Simulation summary

r2SCAN+rVV10 with HSE06 band edges predicts that monoclinic Sb$_2$AsS$_2$(20-1)/monoclinic Bi$_2$In$_4$S$_9$(001) has a band offset VBM(Sb$_2$AsS$_2$) − VBM(Bi$_2$In$_4$S$_9$) of 1.53 eV and a band offset CBM(Sb$_2$AsS$_2$) − CBM(Bi$_2$In$_4$S$_9$) of -0.172 eV.
r²SCAN predicts that Ba2HfO4 (Pbam) has an energy above hull (E$_{hull}$) of 143 meV/atom, a cohesion energy of 6.39 eV atom⁻¹, a density of 7.29 g cm⁻³ and a heat of formation with spin-orbit effects included of -3.277 eV atom⁻¹.
HSE06 predicts that ZrCo$_2$P$_2$ (P-3m1) (P = 1.5 GPa) has a density of electronic states g(E) within roughly 0.2 eV on either side of the Fermi level of 0.459 states/eV per atom.
r²SCAN predicts that La$_2$Pd$_3$PtAl$_4$ (P-4m2) has a mean Bader atomic volume of lanthanum of 21.9 Å³, a mean Bader atomic volume of palladium of 28.6 Å³, a mean Bader atomic volume of platinum of 28.7 Å³ and a mean Bader atomic volume of aluminum of 9.6 Å³.